Simulation summary

Crystal; Symmetry; Theory; Remark; Result
NaLaTe2; R-3m; PBE; -; "unit cell volume (hexagonal axes) 422.2 Å³; number of formula units Z 3"
Li4Cu3CrO8; R-3m; r2SCAN; -; "unit cell volume (hexagonal axes) 411.8 Å³; number of formula units Z 3"
SnGeSeS; Pm; optB88-vdW; -; "unit cell volume 209.3 Å³; number of atoms in the cell 8"
zinc-blende BeO; -; rSCAN; -; "unit cell volume 54.49 Å³; number of formula units Z 4; volume per atom 6.811 Å³"
GaMgSe2Te2Tl; No. 5; LDA; -; "unit cell volume 400.4 Å³; number of atoms in the cell 14"
Co3F12Mn; No. 15; r²SCAN+U; -; "unit cell volume (64 atoms) 767.4 Å³; volume per atom 11.99 Å³"
Au3RhV4; No. 139; r2SCAN; -; unit cell volume (16 atoms) 234.3 Å³
As4BeHgPb2; No. 121; PBEsol; -; unit cell volume (16 atoms) 416.5 Å³
CaIrRuSi2; No. 119; revTPSS; -; "unit cell volume 165.6 Å³; number of atoms in the cell 10"
C2Hf3Mo3N4; No. 156; PBE; -; unit cell volume (12 atoms) 135.9 Å³
Cd2MgSeTe2; No. 5; PET-OMAD-S (machine-learned potential); -; unit cell volume (12 atoms) 324.9 Å³
AgGaMg2Te4; No. 121; PET-OMAD-S (machine-learned potential); -; "unit cell volume (16 atoms) 506.4 Å³; volume per atom 31.65 Å³"
KAg2VO4; I-42m; r²SCAN+rVV10; doubtful: it relaxed to a cell whose proportions differ from the given one's by over 8%; unit cell volume (Z = 2) 237.5 Å³
Mn5Ga3; Cmmm; r2SCAN; -; "unit cell volume 226.6 Å³; number of atoms in the cell 16"
CsCl-type CsI; -; PBE; -; "unit cell volume 103.3 Å³; number of formula units Z 1"
La2Cu2Ag; P4/mbm; PBE; -; unit cell volume (Z = 2) 237.2 Å³
CuRh8; No. 139; HSE06; -; "unit cell volume (18 atoms) 241.7 Å³; volume per atom 13.43 Å³"
Ag8Al; I4/mmm; PET-OMAD-S (machine-learned potential); -; "unit cell volume 295.7 Å³; number of atoms in the cell 18"
AlSc2Tc; No. 225; PBE; -; "unit cell volume 289.8 Å³; number of formula units Z 4; volume per atom 18.11 Å³"
Al2AsP; No. 115; GFN1-xTB (tight binding); -; "unit cell volume 85.78 Å³; number of atoms in the cell 4"
YCoSi; P4/nmm; PET-OMat-S (machine-learned potential); -; "unit cell volume 104.4 Å³; number of formula units Z 2"
Be17Zr2; No. 166; r²SCAN+rVV10; -; "unit cell volume (hexagonal axes) 534.7 Å³; number of formula units Z 3"
MoSi2-type AlCr2; -; PBE; -; "unit cell volume 75.45 Å³; number of atoms in the cell 6"
Al8NiTa2Ti; No. 25; PET-OMat-S (machine-learned potential); -; unit cell volume (Z = 1) 185.5 Å³